{"compound": "WHfSi2", "space_group": "No. 44", "method": "r2SCAN+D3(BJ)-ATM+SOC", "density of states within about 0.2 eV of the Fermi level [states/eV per atom]": 0.348, "mean Fermi velocity [10⁵ m/s]": 5.180}